1. La5NiRe3O16 (space group P-1): r²SCAN+U shifted to the HSE06 gap theoretical offset of the absorption onset above the band gap 0.17 eV, absorption threshold for vertical transitions at α = 10 μm⁻¹ 2.14 eV, α_direct at λ = 589 nm 6.2 per μm, η_max of an ideal 0.5 μm thick solar cell (direct transitions only) 26.3 %
2. ordered Cs2Te0.8Se0.2 (space group No. 87): r²SCAN+rVV10 shifted to the HSE06 gap theoretical offset of the absorption onset above the band gap 0.50 eV, absorption threshold for vertical transitions at α = 10 μm⁻¹ 3.48 eV, α_direct at λ = 589 nm 0.00 per μm, η_max of an ideal 0.5 μm thick solar cell (direct transitions only) 2.8 %
3. MgBeSi2P4 (space group No. 82): r²SCAN shifted to the HSE06 gap theoretical offset of the absorption onset above the band gap 0.81 eV, absorption threshold for vertical transitions at α = 10 μm⁻¹ 3.24 eV, α_direct at λ = 589 nm 0.065 per μm, η_max of an ideal 0.5 μm thick solar cell (direct transitions only) 8.1 %
4. Ce2HTe2F (space group No. 187): r²SCAN shifted to the HSE06 gap theoretical offset of the absorption onset above the band gap 0.19 eV, absorption threshold for vertical transitions at α = 10 μm⁻¹ 2.40 eV, α_direct at λ = 589 nm 0.00 per μm, η_max of an ideal 0.5 μm thick solar cell (direct transitions only) 12.5 %
5. Sr3Y2BiCu3FeO12 (space group Amm2): r²SCAN+U shifted to the HSE06 gap theoretical offset of the absorption onset above the band gap 0.51 eV, absorption threshold for vertical transitions at α = 10 μm⁻¹ 3.27 eV, α_direct at λ = 589 nm 0.00 per μm, η_max of an ideal 0.5 μm thick solar cell (direct transitions only) 3.3 %
6. Ba4GeBr4 (space group No. 12): r²SCAN+rVV10 shifted to the HSE06 gap theoretical offset of the absorption onset above the band gap 0.10 eV, absorption threshold for vertical transitions at α = 10 μm⁻¹ 1.70 eV, α_direct at λ = 589 nm 29 per μm, η_max of an ideal 0.5 μm thick solar cell (direct transitions only) 27.6 %
7. LiHgUCl6 (space group No. 149): r²SCAN+rVV10 shifted to the HSE06 gap theoretical offset of the absorption onset above the band gap 0.00 eV, absorption threshold for vertical transitions at α = 10 μm⁻¹ 1.65 eV, α_direct at λ = 589 nm 0.17 per μm, η_max of an ideal 0.5 μm thick solar cell (direct transitions only) 20.3 %
8. NaLiIn2Te4 (space group No. 82): r²SCAN+rVV10 shifted to the HSE06 gap theoretical offset of the absorption onset above the band gap 0.11 eV, absorption threshold for vertical transitions at α = 10 μm⁻¹ 2.78 eV, α_direct at λ = 589 nm 0.00 per μm, η_max of an ideal 0.5 μm thick solar cell (direct transitions only) 15.8 %
9. CaAg3F6 (space group No. 65): r²SCAN shifted to the HSE06 gap theoretical offset of the absorption onset above the band gap 0.00 eV, absorption threshold for vertical transitions at α = 10 μm⁻¹ 1.65 eV, η_max of an ideal 0.5 μm thick solar cell (direct transitions only) 29.1 %
10. KLiPb2Br6 (space group No. 146): r²SCAN shifted to the HSE06 gap with spin–orbit coupling theoretical offset of the absorption onset above the band gap 0.03 eV, absorption threshold for vertical transitions at α = 10 μm⁻¹ 3.24 eV, α_direct at λ = 589 nm 0.00 per μm, η_max of an ideal 0.5 μm thick solar cell (direct transitions only) 8.6 %
11. AuO (space group No. 14): r²SCAN+rVV10 shifted to the HSE06 gap theoretical offset of the absorption onset above the band gap 0.07 eV, absorption threshold for vertical transitions at α = 10 μm⁻¹ 1.79 eV
12. HoH2Br (space group No. 166): r²SCAN+rVV10 shifted to the HSE06 gap (remark: 4f levels left out) theoretical offset of the absorption onset above the band gap 0.34 eV, absorption threshold for vertical transitions at α = 10 μm⁻¹ 2.73 eV, α_direct at λ = 589 nm 0.00 per μm, η_max of an ideal 0.5 μm thick solar cell (direct transitions only) 7.0 %
13. stannite-type Cu2CdGeTe4: r²SCAN+rVV10 shifted to the HSE06 gap theoretical offset of the absorption onset above the band gap 0.08 eV, absorption threshold for vertical transitions at α = 10 μm⁻¹ 1.49 eV, α_direct at λ = 589 nm 31 per μm, η_max of an ideal 0.5 μm thick solar cell (direct transitions only) 21.1 %
14. MnV(PO4)2 (space group No. 1): r²SCAN+U shifted to the HSE06 gap theoretical offset of the absorption onset above the band gap 0.01 eV, absorption threshold for vertical transitions at α = 10 μm⁻¹ 1.89 eV, α_direct at λ = 589 nm 2.4 per μm, η_max of an ideal 0.5 μm thick solar cell (direct transitions only) 17.0 %
15. indium arsenide (InAs) (space group No. 136): r²SCAN+rVV10 shifted to the HSE06 gap theoretical offset of the absorption onset above the band gap 0.09 eV, absorption threshold for vertical transitions at α = 10 μm⁻¹ 2.29 eV, α_direct at λ = 589 nm 8.2 per μm, η_max of an ideal 0.5 μm thick solar cell (direct transitions only) 15.8 %
16. Rb3PaU3Te8 (space group No. 166): r²SCAN+rVV10 shifted to the HSE06 gap theoretical offset of the absorption onset above the band gap 0.06 eV, absorption threshold for vertical transitions at α = 10 μm⁻¹ 1.45 eV, α_direct at λ = 589 nm 9.3 per μm, η_max of an ideal 0.5 μm thick solar cell (direct transitions only) 30.5 %